Computed values

1. rhombohedral KPrO$_2$ (0001) grown on hexagonal SrTa$_4$O$_{11}$ (11$\bar{2}$0): r2SCAN+rVV10 d$_{min}$ (film–substrate) 1.84 Å
2. Fd-3m LuIr2(111) on P63mc CdSe(0001)B, fit 2: r2SCAN+rVV10 d$_{min}$ (film–substrate) 2.58 Å, interfacial dipole -1.08 eV
3. Cmc21 BaMgF4(010) on Imma Zn2SnO4(001) [spinel (100)]: r2SCAN+rVV10 d$_{min}$ (film–substrate) 2.08 Å
4. Pnnm CuSe2(010) on R-3m KLaO2(10-14): r2SCAN+rVV10 d$_{min}$ (film–substrate) 1.92 Å, interfacial dipole 2.20 eV
5. P63/mmc Ti2GaN(10-11) on F-43m BAs(110): r2SCAN+rVV10 d$_{min}$ (film–substrate) 2.12 Å, interfacial dipole -0.97 eV
6. chalcopyrite AgAlTe$_2$ (110) grown on SiO$_2$ (100) [I$\bar{4}$2d]: r2SCAN+rVV10 d$_{min}$ (film–substrate) 1.71 Å
7. cubic Ir (100) grown on orthorhombic CdP$_2$ (100): r2SCAN+rVV10 d$_{min}$ (film–substrate) 2.36 Å, interfacial dipole 1.73 eV
8. orthorhombic NbB (111) grown on rhombohedral InSe (0001): r2SCAN+rVV10 d$_{min}$ (film–substrate) 2.07 Å, interfacial dipole -0.914 eV
9. P21/c MoO2(010) on P-3m1 ZrS2(0001): r2SCAN+rVV10 d$_{min}$ (film–substrate) 2.89 Å, interfacial dipole 0.677 eV
10. cubic HfRu (110) grown on B3 AlSb (110): r2SCAN+rVV10 d$_{min}$ (film–substrate) 2.44 Å, interfacial dipole 0.20 eV
11. body-centered cubic Ta (100) grown on cubic Xe (100): r2SCAN+rVV10 d$_{min}$ (film–substrate) 3.91 Å, interfacial dipole 0.689 eV
12. cubic C (111) grown on rhombohedral IrF$_3$ (0001): r2SCAN+rVV10 d$_{min}$ (film–substrate) 2.05 Å